orthorhombic Ru₂MoNb₃ (Cmmm)
functional: PBEsol
cell volume: 188.5 Å³
number of atoms in the cell: 12